r²SCAN gives Zr3TiCu2 in P4/mmm a net magnetic moment of 1.01 μB per formula unit.

r²SCAN gives Ca2PdAu in Fm-3m a net magnetic moment of 0.00 μB per formula unit.

r²SCAN predicts that Ti2GeO6 in P42/mnm has a net magnetic moment of 0.00 μB per formula unit.

HSE06 predicts that CoPt2 in I4/mmm has a net magnetic moment of 2.71 μB per formula unit.